- MnTi₈Ge₂ (Immm): r²SCAN hull distance 80 meV atom⁻¹, cohesive energy per atom 4.71 eV per atom, N(EF) 0.65 per eV per atom, unrenormalized Sommerfeld coefficient γ0 16.8 mJ/(mol K²), density 5.53 g/cm³
- molybdenum ditelluride (MoTe2) (P2₁/m), under 0.5 GPa pressure: PBEsol+DMFT γ 3.123 mJ/(mol K²)
- Mn₅MgP₃ (Cmcm): r²SCAN hull distance 163 meV atom⁻¹, cohesive energy per atom 3.53 eV per atom, N(EF) 0.29 per eV per atom, unrenormalized Sommerfeld coefficient γ0 6.21 mJ/(mol K²), density 4.72 g/cm³
- SrTi5O11 (Pnma): r²SCAN, harmonic r2SCAN vibrational entropy at 298 K 298 J/(mol K), highest zone-centre mode frequency from r²SCAN, neglecting LO–TO splitting 912 cm^-1, softest unstable phonon frequency calculated with the r2SCAN functional (negative, or 0 if there is none) 0 cm^-1, lowest Γ-point optical phonon frequency (r2SCAN, negative if imaginary) 72 cm^-1, phonon DOS centroid (r2SCAN) 380 cm^-1, zero-point energy (r2SCAN) 70.6 meV atom⁻¹
- In₄Pt₁₃Sc₆ (Im-3m): r²SCAN hull distance 134 meV atom⁻¹, cohesive energy per atom 5.62 eV per atom, N(EF) 0.53 per eV per atom, unrenormalized Sommerfeld coefficient γ0 28.8 mJ/(mol K²), density 12.81 g/cm³, formation energy E_f calculated with spin–orbit coupling (SOC) -0.908 eV per atom
- AlPd₆Mg₅ (Immm): r²SCAN hull distance 0.0 meV atom⁻¹, cohesive energy per atom 3.82 eV per atom, N(EF) 0.38 per eV per atom, unrenormalized Sommerfeld coefficient γ0 10.8 mJ/(mol K²), density 7.06 g/cm³
- Cr2GeC MAX phase (P63/mmc), double counting: fixed, bands: pbesol, kelvin: 600: PBEsol+DMFT at 600 K with a fixed double counting, paramagnetic DMFT spectral gap in the paramagnetic state 0.0 eV, DMFT mass enhancement 1.80, DMFT Sommerfeld coefficient per mole of formula units 17.4 mJ/(mol K²), largest long-lived local moment of the paramagnet along a single axis from dynamical mean-field theory 0.70 μB, largest DMFT instantaneous on-site magnetic moment (z component) 2.10 μB; vs expt.: Cr2GeC (Cr2AlC type, P63/mmc): band gap = 0 eV (a metal, no gap), Sommerfeld coefficient = 26.12 mJ/(mol K²) (specific heat)
- Au₈Pd₂Y (C2/m): r²SCAN hull distance 29 meV atom⁻¹, cohesive energy per atom 3.93 eV per atom, N(EF) 0.37 per eV per atom, unrenormalized Sommerfeld coefficient γ0 9.6 mJ/(mol K²), density 15.94 g/cm³, formation energy E_f calculated with spin–orbit coupling (SOC) -0.323 eV per atom
- Mg2NiAg (P4/mmm): PBEsol+DMFT γ 4.888 mJ/(mol K²)
- Ni₉Ti₂Sc (P4/mmm): r²SCAN hull distance 8 meV atom⁻¹, cohesive energy per atom 5.04 eV per atom, N(EF) 0.44 per eV per atom, unrenormalized Sommerfeld coefficient γ0 12.4 mJ/(mol K²), density 7.92 g/cm³
- La₅GeBi₂ (Pbam): r²SCAN+rVV10 hull distance 22 meV atom⁻¹, cohesive energy per atom 4.76 eV per atom, N(EF) 0.91 per eV per atom, unrenormalized Sommerfeld coefficient γ0 17.12 mJ/(mol K²), density 7.44 g/cm³, formation energy E_f calculated with spin–orbit coupling (SOC) -0.959 eV per atom
- RuMg₃Er₂ (P4/mmm): r²SCAN hull distance 0.0 meV atom⁻¹, N(EF) 0.41 per eV per atom, unrenormalized Sommerfeld coefficient γ0 5.82 mJ/(mol K²), density 6.11 g/cm³
- GaZnCoAg (F-43m), with the lattice vectors of IrCoZnGa: PBEsol+DMFT γ 10.008 mJ/(mol K²)
- GaPt₆Ta (P4/mmm): r²SCAN hull distance 0.0 meV atom⁻¹, cohesive energy per atom 6.25 eV per atom, N(EF) 0.18 per eV per atom, unrenormalized Sommerfeld coefficient γ0 3.36 mJ/(mol K²), density 19.25 g/cm³, formation energy E_f calculated with spin–orbit coupling (SOC) -0.618 eV per atom
- VNbMnO₆ (Cm): r²SCAN+U phonon entropy at 50 K 10.8 J/(mol K), phonon entropy at 100 K 42.3 J/(mol K), phonon entropy at 200 K 114.3 J/(mol K), phonon entropy at 298 K 175.5 J/(mol K), phonon entropy at 600 K 307.8 J/(mol K), phonon entropy at 1000 K 415.8 J/(mol K)
- Ga₄Pt₄Ba (P4₂/nmc): r²SCAN hull distance 55 meV atom⁻¹, cohesive energy per atom 4.78 eV per atom, N(EF) 0.36 per eV per atom, unrenormalized Sommerfeld coefficient γ0 7.65 mJ/(mol K²), density 11.48 g/cm³, formation energy E_f calculated with spin–orbit coupling (SOC) -0.736 eV per atom